r2SCAN+rVV10 predicts that W3KSi6 [C2/m, No. 12] has a volume of the unit cell (80 atoms) of 1514 Å³.
r2SCAN+U predicts that Fe5F14 [C2, No. 5] has a volume of the conventional unit cell of 550.6 Å³, a number of formula units Z of 2 and a volume per atom of 14.49 Å³.
PET-OMAD-S (machine-learned potential) predicts that ordered Al0.5Ga0.5PO4 [C2, No. 5] has a unit cell volume of 353.7 Å³, a number of atoms in the cell of 24 and a volume per atom of 14.74 Å³.
LDA gives PbScSe2I [I-4m2, No. 119] a cell volume (10 atoms) of 330.2 Å³.
PBEsol+D3(BJ) predicts that MgZn5S4Te2 [R3] has a cell volume (hexagonal axes, Z = 3) of 785.9 Å³.
PBEsol predicts that CuPdNi2Mn2 [I4/mmm, No. 139] has a conventional cell volume (Z = 4) of 294.4 Å³.
BKS (force field) predicts that stishovite (silica) [P42/mnm, No. 136] has a volume of the unit cell (Z = 2) of 45.75 Å³.
r²SCAN gives In4PN3 [P-43m] a volume of the unit cell of 143.0 Å³ and a number of atoms in the cell of 8.